Simulation summary

r2SCAN run on Sc₆AsP₂S₃ (C2/m, monoclinic) finished: PDOS(EF) of scandium 3d orbitals per eV per atom of Sc = 0.61, PDOS(EF) of arsenic 4s orbitals per eV per atom of As = 0.004, PDOS(EF) of arsenic 4p orbitals per eV per atom of As = 0.078, PDOS(EF) of phosphorus 3p orbitals per eV per atom of P = 0.056, PDOS(EF) of sulfur 3p orbitals per eV per atom of S = 0.063
optB86b-vdW run on ordered Sn₀.₁₂₅Ge₀.₈₇₅F₄ (I4̄3m, cubic) finished: formation energy = -2.39 eV atom⁻¹